{"formula": "zinc blende ZnTe", "case": "+1% equibiaxial strain in (111)", "xc": "PBEsol on HSE06 bands + SOC", "direction-averaged μ_e at 300 K [cm²/(V s)]": 1386, "electron mobility (strain-plane average, 300 K) [cm²/(V s)]": 1397, "300 K electron mobility, perpendicular to the plane of strain [cm²/(V s)]": 1364, "p-type carrier mobility at 300 K (orientational average) [cm²/(V s)]": 196.6, "average hole mobility in the strained plane at 300 K [cm²/(V s)]": 137.0, "hole mobility perpendicular to the strained plane at 300 K [cm²/(V s)]": 315.7, "lab value": "unstrained ZnTe (F-43m): hole mobility = 100 cm²/(V s) (298 K); unstrained ZnTe (sphalerite, F-43m): electron mobility = 340 cm²/(V s) (298 K)"}